First-principles data

Compound; Symmetry; Theory; VB1–VB2 splitting [eV]
HfSeS; P3m1, trigonal; r2SCAN+rVV10; 0.00